## La₃Cu₂Sn₄ (C2/m, no. 12)
DFT-r2SCAN results
⟨V_Bader⟩(La): 24.8 Å3
⟨V_Bader⟩(Cu): 19.8 Å3
⟨V_Bader⟩(Sn): 31.7 Å3

## SrCdCl₄ (I4₁/a, no. 88)
r2SCAN+rVV10 results
⟨V_Bader⟩(Sr): 18.3 Å3
⟨V_Bader⟩(Cd): 17.7 Å3
⟨V_Bader⟩(Cl): 30.8 Å3